DFT results

Formula	Symmetry	Case	Method	Remark	Result
V₂Pt₃	I4/mmm, no. 139	(001) face	r²SCAN	-	workfunction 4.72 eV
PdGe₂TeS₄Se	P1, no. 1	-	r2SCAN+D3(BJ)	-	lowest zone-center optical phonon frequency (negative if imaginary) 88.47 1/cm
BiSn₄Te₂Se	P2/m, no. 10	-	r2SCAN+rVV10	-	N(EF) including spin-orbit coupling 0.38 per eV per atom
β-Ga2O3	C2/m	Ca on Ga's site next to Fe on Ga's site	HSE06	-	binding energy Eb for Fermi level at the host's own trapped hole's level (energy cost of separating the pair) 0.36 eV; binding energy Eb for EF at midgap (energy cost of separating the pair) 0.07 eV; binding energy Eb for EF at the CBM (energy cost of separating the pair) -0.32 eV; binding energy Eb for neutral defects (energy cost of separating the pair) 0.60 eV
Fm-3m Xe(100) on Pnma BaCeO3(010)	-	-	r2SCAN+rVV10	-	work of separation 0.236 J m-2; shortest nearest-neighbor distance across the interface 3.59 angstrom; interface dipole 0.357 eV
B₃As₂Sb	P4̄m2, no. 115	lattice fixed to that of B₃P₂Sb	r²SCAN	-	mean NN distance 2.057 angstrom; average distance from the As site to its 4 nearest neighbors 2.032 angstrom
RbCdVF₆	Imma, no. 74	-	r2SCAN+U	-	energy above the convex hull 23 meV/atom; theoretical density 4.31 g/cm^3
Rh3Ir2Pt4	C2/m	-	r²SCAN	-	lightness in the CIE L*a*b* color space 91; a* -1; b* coordinate in CIELAB colour space 3; C* value in CIELAB color space 3
Sr2GdO4	Pbam	neutral Gd vacancy, Gd-rich	r²SCAN	-	unrelaxed defect formation energy 13.84 eV; change in net magnetic moment -8 μ_B
zinc monoxide	-	Li-on-Zn substitution next to a Si-on-Zn substitution	HSE06	a level of Li_Zn(0) may be missing; Li_Zn probably holds its hole too weakly here	binding energy Eb for EF at the VBM (energy cost of separating the pair) 0.96 eV; binding energy Eb for neutral defects (energy cost of separating the pair) 3.49 eV
MgMn₄O₈	R3̄m, no. 166	-	r2SCAN+U	-	TC 73 K; TMF 149 K; Weiss constant θ 17 K; magnon band width 47 meV; spin wave stiffness parameter Dsw 59 meV Å²; exchange constant A 0.63 pJ/m
RhPt	R3̄m, no. 166	-	r²SCAN	-	Rh 4d PDOS per atom integrated over occupied states 8.2; normalized first moment of the occupied Rh 4d projected density of states about EF -2.81 eV; Pt 5d PDOS per atom integrated over occupied states 8.9; normalized first moment of the occupied Pt 5d projected density of states about EF -3.87 eV
InGaAl3As5	Imm2	-	HSE06	-	E_form -0.53 eV/atom
ScAgSe₂	P3̄m1, no. 164	(101̄0) face, 10.0 Å slab	PBEsol	-	CBM depth below vacuum 4.65 eV
Al in place of Si at the interface of Pt2Si(001) on Si(001)	-	0.84×10¹⁴ per cm²	r²SCAN	the contact is strongly strained; an idealized interface; this method failed its lab check	ΔE_seg (bulk Si → interface) -1.24 eV; E_seg (relative to bulk Pt₂Si) 0.05 eV
KAuC₂	P4₂/mmc, no. 131	(001) biaxial strain, ε = +2.4%	WC	-	calculated minimum direct band gap 2.159 eV
LaAg₂In₂	I4/mmm, no. 139	-	r²SCAN	-	principal EFG component Vzz at the In site 4.92 ×10²¹ V/m²; In-site field-gradient asymmetry parameter 0.00; magnitude of the In quadrupole coupling constant 91.8 MHz; frequency of the uppermost In NQR line 15.3 MHz
K₃Cd₂SbO₆	C2/m, no. 12	Cd antisite on the K site, 2a (0, 0, 0), allowed μi giving the lowest defect ΔHf	r2SCAN with HSE06 band edges	further charges may be stable	defect formation energy ΔHD,q (q = +1, EF = EV) -1.86 eV
AgGeSeS₂	C2/m, no. 12	two-dimensional (2D) nanosheet, layer number N = 1	r²SCAN	-	electronic density of states near the Fermi level (within about 0.2 eV) 0.586 states/eV per atom
C6H12MnN8O4	P-1	-	r2SCAN+rVV10 and HSE06	-	wavenumber of the highest-lying longitudinal polar phonon 3328 1/cm
FeAlGa	Fdd2, no. 43	-	PBEsol	-	vt (polycrystal) 3.642 km s⁻¹; Debye temperature from elastic constants 519.0 K
SrPt2Al3	C2/m	-	r²SCAN	-	Pt 5d PDOS per atom integrated over occupied states 9.1; normalized first moment of the occupied Pt 5d projected density of states about EF -4.05 eV; Al 3p PDOS per atom integrated over occupied states 2.2; normalized first moment of the occupied Al 3p projected density of states about EF -3.67 eV
β-LVOP	-	-	r2SCAN+U	-	cell volume per atom 10.5 Å³ per atom
SrMn₂Sb₂	P3̄m1, no. 164	-	r²SCAN	not the ground state; doubtful: it relaxed to a cell whose proportions differ from the given one's by over 8%	lowest zone-center optical phonon frequency (negative if imaginary) 62.11 1/cm